DFT results

r2SCAN predicts that palmierite-type Ba$_{3}$Nb$_{2}$O$_{8}$ [R$\bar{3}$m] has a mean optical dielectric constant of 3.56.